First-principles data

## AlNi2La2Si (P4mm, #99)
DFT-PBEsol results
volume of the conventional unit cell: 120.8 Å³
number of formula units Z: 1
volume per atom: 20.13 Å³

## Hf4Co4Ge7 (I4/mmm, #139)
DFT-PBE results
volume of the conventional unit cell (60 atoms): 907.8 Å³
volume per atom: 15.13 Å³

## Bi3La4Mg4SbO2 (Amm2, #38)
DFT (r2SCAN) results
volume of the conventional unit cell: 678.9 Å³
number of atoms in the cell: 28

## CoNb (Pnma, #62)
hybrid DFT (HSE06) results
volume of the conventional unit cell: 219.1 Å³
number of formula units Z: 8

## B2 GaRh (Pm-3m, #221)
MS2 results
volume of the conventional unit cell: 27.04 Å³
number of atoms in the cell: 2

## TlBi2BS5 (P21/m)
r2SCAN+rVV10 results
volume of the conventional unit cell: 427.9 Å³
number of formula units Z: 2

## AlZn2CuTe4 (I-42m, #121)
PET-OMat-S (machine-learned potential) results
volume of the conventional unit cell (16 atoms): 459.9 Å³
volume per atom: 28.74 Å³

## MnNb2Zr (Immm, #71)
DFT-PBEsol results
volume of the conventional unit cell (8 atoms): 132.9 Å³
volume per atom: 16.61 Å³

## URh2Be2 (P4/nmm)
DFT (r2SCAN) results
volume of the conventional unit cell: 147.1 Å³
number of formula units Z: 2

## AlRuSc (P4/nmm, #129)
DFT (r2SCAN) results
volume of the conventional unit cell: 100.7 Å³
number of atoms in the cell: 6

## Ga4As3N (P-43m, #215)
RPBE+D3 results
volume of the conventional unit cell: 162.0 Å³
number of atoms in the cell: 8

## AsNbS4 (I-4, #82)
MACE-MPA-0 (machine-learned potential) results
volume of the conventional unit cell (12 atoms): 355.9 Å³

## La8Sb3As2S3 (C2/m, #12)
WC results
volume of the conventional unit cell: 937.9 Å³
number of atoms in the cell: 32

## PuMnAgO6 (P-31c, #163)
DFT (r2SCAN) results
volume of the conventional unit cell (Z = 2): 229.5 Å³

## Ga3Co4Ge (Im-3m, #229)
DFT (r2SCAN) results
volume of the conventional unit cell: 187.2 Å³
number of formula units Z: 2

## TiAlAgSe4 (I-4, #82)
DFT (r2SCAN) results
volume of the conventional unit cell: 371.0 Å³
number of formula units Z: 2

## SnThNa2S4 (P2/m, #10)
r2SCAN+SOC results
volume of the conventional unit cell (8 atoms): 196.8 Å³

## AlIrTiMg (F-43m, #216)
hybrid DFT (HSE06) results
volume of the conventional unit cell: 237.4 Å³
number of formula units Z: 4

## CsCl-type HfCo
r2SCAN-L results
volume of the conventional unit cell: 31.77 Å³
number of formula units Z: 1

## luzonite Ga3AlAs4 (P-43m, #215)
DFT (r2SCAN) results
volume of the conventional unit cell: 183.3 Å³
number of formula units Z: 1
volume per atom: 22.91 Å³

## Sn3Y5 (P63/mcm, #193)
rVV10 results
volume of the conventional unit cell: 462.6 Å³
number of formula units Z: 2
volume per atom: 28.91 Å³

## CdNiLu4 (F-43m, #216)
DFT-PBE results
volume of the conventional unit cell: 2300 Å³
number of formula units Z: 16

## aluminum tantalate (F-43m, #216)
OFR2 results
volume of the conventional unit cell (24 atoms): 570.2 Å³

## Fe3Ta4O13 (Cm)
PBE+U results
volume of the conventional unit cell: 597.6 Å³
number of formula units Z: 2